Simulation summary

Calculations on AgAlP2S6 [P-31c] with r²SCAN with the gap of HSE06, with independent particles yield a highest principal refractive index n_max (λ → ∞) of 2.65 and an effective single-oscillator energy of 6.0 eV.

With r²SCAN+rVV10 with the gap of HSE06, with independent particles, we obtain for orthorhombic lithium indium disulfide a highest principal refractive index n_max (λ → ∞) of 2.18 and an effective single-oscillator energy of 6.7 eV.